Simulation summary

| Formula | Symmetry | Theory | Result |
|---|---|---|---|
| KSr₇Cu₄(AsO₄)₇(SO₄) | Pm, #6 | r²SCAN+U | volume of the unit cell (52 atoms) 800.8 Å³ |
| Pb₃SSe₂ | P3̄m1, #164 | PBEsol | unit cell volume (6 atoms) 164.8 Å³ |
| HfGeO₄ | I4₁/amd, #141 | SevenNet-l3i5 (machine-learned potential) | unit cell volume 283.8 Å³; number of formula units Z 4 |
| SnGe | P63/mmc | PBE | cell volume 100.0 Å³; number of formula units Z 2; volume per atom 25.01 Å³ |
| FrCs2NbO4 | I-42m | vdW-DF-cx | volume of the unit cell 412.9 Å³; number of formula units Z 2; volume per atom 25.81 Å³ |
| Sr2Ca2Mg2P2BiSb | Cm | HSE06 | volume of the unit cell 579.5 Å³; number of atoms in the cell 20; volume per atom 28.98 Å³ |
| Sr(BF₄)₃ | P6₃/m, #176 | r2SCAN | volume of the unit cell 441.0 Å³; number of formula units Z 2 |
| 4H-SiC | - | LDA | cell volume V 82.13 Å³; number of formula units Z 4; volume per atom 10.27 Å³ |
| K2Pb2O3 | I213 | r2SCAN | volume of the unit cell 603.1 Å³; number of atoms in the cell 28 |
| GaAlAsSb | P3m1, #156 | rSCAN | unit cell volume 103.4 Å³; number of atoms in the cell 4 |
| Bi₄Te₃S₃ | Cm, #8 | PET-OMAD-S+D3(BJ) (machine-learned potential) | volume of the conventional unit cell 553.2 Å³; number of formula units Z 2 |
| defect chalcopyrite ZnGa₂Te₄ | - | PBEsol | volume of the conventional unit cell 414.2 Å³; number of atoms in the cell 14 |
| ZnBeS₂ | I4̄2d, #122 | r2SCAN | cell volume 268.8 Å³; number of formula units Z 4; volume per atom 16.80 Å³ |
| Na₂Li₂NiTeO₆ | C2, #5 | r²SCAN+U | unit cell volume 249.8 Å³; number of atoms in the cell 24 |
| Nb₇Si | I4/mmm, #139 | r2SCAN | unit cell volume 278.6 Å³; number of atoms in the cell 16 |
| CaMnO₃ | R3̄, #148 | r2SCAN | volume of the unit cell (hexagonal axes) 343.8 Å³; number of formula units Z 6 |
| TlHgAu(CN)₃ | C2/m, #12 | r²SCAN+rVV10 | unit cell volume 679.7 Å³; number of formula units Z 4 |
| FePt₄Zn | P4/mmm, #123 | LDA | cell volume V (Z = 1) 82.71 Å³ |
| BaIn2 | Imma | mBEEF | cell volume V 393.2 Å³; number of formula units Z 4 |
| Ca₂CoO₃ | Immm, #71 | r²SCAN+rVV10 | unit cell volume (12 atoms) 145.0 Å³; volume per atom 12.08 Å³ |
| Li₂TaNbS₆ | R3, #146 | PBE | volume of the conventional unit cell (hexagonal axes) 584.5 Å³; number of atoms in the cell 30; volume per atom 19.48 Å³ |
| Na₈Al₆H₂Si₆O₂₇ | P1, #1 | r2SCAN | conventional cell volume 668.4 Å³; number of formula units Z 1 |
| CsLi3TaNb3S12 | R-3 | HSE06 | unit cell volume (hexagonal axes) 1182 Å³; number of formula units Z 3 |
| AlBP₂ | P3m1, #156 | MACE-MPA-0 (machine-learned potential) | volume of the conventional unit cell 63.78 Å³; number of formula units Z 1 |